r2SCAN+rVV10 run on SrScAg₂Ga₂ (P3̄m1, no. 164) finished: unit cell volume = 130.8 Å³, number of formula units Z = 1
PBEsol run on CaPtSn (P2₁3, no. 198) finished: unit cell volume (Z = 4) = 306.3 Å³, volume per atom = 25.52 Å³
PET-OMat-S (machine-learned potential) run on Ru2GeSi (P4/mmm) finished: unit cell volume = 53.18 Å³, number of formula units Z = 1
r2SCAN+rVV10 run on Cu₃(SeO₃)₂Cl₂ (C2/m, no. 12) finished: unit cell volume = 389.7 Å³, number of formula units Z = 2
r2SCAN+rVV10 run on NiNbF₈ (P1̄, no. 2) finished: unit cell volume = 257.4 Å³, number of atoms in the cell = 20
B3LYP run on Li₂In₂SiSe₆ (Cc, no. 9) finished: unit cell volume (Z = 4) = 1214 Å³, volume per atom = 27.59 Å³
SevenNet-l3i5 (machine-learned potential) run on MoO₂ (Pa3̄, no. 205) finished: unit cell volume = 134.8 Å³, number of atoms in the cell = 12, volume per atom = 11.24 Å³
PBEsol run on Nb4Ni (Fmmm) finished: unit cell volume = 321.3 Å³, number of atoms in the cell = 20
r2SCAN run on MgSnF₆ (R3̄, no. 148) finished: unit cell volume (hexagonal axes, 24 atoms) = 321.8 Å³
PBE run on ZnAl₂Se₄ (Fd3̄m, no. 227) finished: unit cell volume = 1223 Å³, number of formula units Z = 8
r2SCAN run on Sr₂PtZn₃Al₄ (P4̄m2, no. 115) finished: unit cell volume = 204.0 Å³, number of atoms in the cell = 10
r2SCAN run on K₂Zn₂ZrS₅ (Cmcm, no. 63) finished: unit cell volume (40 atoms) = 943.6 Å³
r2SCAN+rVV10 run on BaAg₂GeS₄ (I4̄2m, no. 121) finished: unit cell volume = 371.4 Å³, number of atoms in the cell = 16
MACE-MPA-0 (machine-learned potential) run on MgZn2Te3 (Cc) finished: unit cell volume = 753.5 Å³, number of atoms in the cell = 24, volume per atom = 31.39 Å³
PBEsol run on CaSc2ZrO6 (P4/mmm) finished: unit cell volume (Z = 1) = 122.2 Å³
r2SCAN+D3(BJ)+SOC run on HfTiNbC₃ (I4mm, no. 107) finished: unit cell volume (12 atoms) = 134.4 Å³